Computed values

crystal & space group & case & theory & lowest q = 0 optical phonon frequency ν$_{opt}$ (minus sign if imaginary) [cm⁻¹] \\
\hline
SeOF2 & P21/m & - & rVV10 & 58.23 \\
Ti$_{2}$W$_{3}$ & R$\bar{3}$m, rhombohedral & +1% biaxial strain in the (0001) plane & MACE-MPA-0 (machine-learned potential) & 136.2 \\
BaSrAgBi & F-43m & - & BLYP & 47.61 \\
RaAuSeF & P4/nmm & - & GGA-PBEsol & -52.94 \\